Gd2PtAl6Si4 (space group R-3m) by r2SCAN meta-GGA -> imaginary part of the dielectric constant due to interband transitions at 3 eV 17, imaginary part of the dielectric constant due to interband transitions at 5 eV 12
C17H14Cl2N2O2 (space group P-1) by r²SCAN+rVV10 -> C–Cl nearest-neighbor distance 1.73 angstrom